crystal, symmetry, functional, B_0 [GPa]
C4H10I3NOPb, P212121, r2SCAN+rVV10, 13
Hf₂NTi, "Immm, orthorhombic", r2SCAN, 166